formula	theory	remark	calculated slab Eg [eV]
amorphous SiO2/largely crystalline HfO2 with an oxide layer whose cations are 75% Al and 25% Y	r2SCAN with HSE06's opening	a learned potential made the glass	4.992